We ran DFT-r2SCAN on InSe (Pnnm, No. 58) and found that its volume of the conventional unit cell is 221.3 Å³ and its number of formula units Z is 4.